Calculated properties

Compound  Space group  Method  Remark  Result
tetragonal AuTiSi2  P4/mmm, tetragonal  SevenNet-0 (machine-learned potential)  doubtful: it relaxed to a cell whose proportions differ from the given one's by over 8%  unit cell volume (Z = 1) 62.37 Å³
MgHfIrAl  F-43m  DFT-r2SCAN  -  unit cell volume 259.5 Å³; number of formula units Z 4; volume per atom 16.22 Å³
tetragonal Pb2AuPtLa  P4/nmm, tetragonal  MS-PBEl  -  cell volume V (10 atoms) 249.9 Å³
monoclinic BiKGeS4  P2_1/c, monoclinic  r2SCAN+rVV10  -  volume of the conventional unit cell 723.5 Å³; number of atoms in the cell 28
tetragonal In2AsSb  P-4m2, tetragonal  RPBE  -  unit cell volume 137.6 Å³; number of atoms in the cell 4; volume per atom 34.40 Å³
rhombohedral InAu4Ca3  R-3m, rhombohedral  DFT-r2SCAN  -  unit cell volume (hexagonal axes, Z = 3) 540.0 Å³
orthorhombic TiPtO4  Cmmm, orthorhombic  DFT-r2SCAN  -  unit cell volume (Z = 2) 128.0 Å³
TaNi  P4/nmm  PET-OMat-S (machine-learned potential)  -  unit cell volume 58.14 Å³; number of atoms in the cell 4
orthorhombic Pt3RhIr2Ti2  Fmmm, orthorhombic  DFT-PBEsol  -  cell volume V (Z = 4) 458.0 Å³
rhombohedral Ti2ZrSe6  R-3, rhombohedral  rVV10  -  conventional cell volume (hexagonal axes, 27 atoms) 639.3 Å³
TaMo6Cr  Cmmm  HISS  -  cell volume (16 atoms) 242.5 Å³; volume per atom 15.16 Å³
rhombohedral BeCs4P2  R-3m, rhombohedral  BEEF-vdW  -  cell volume V (hexagonal axes, 21 atoms) 898.1 Å³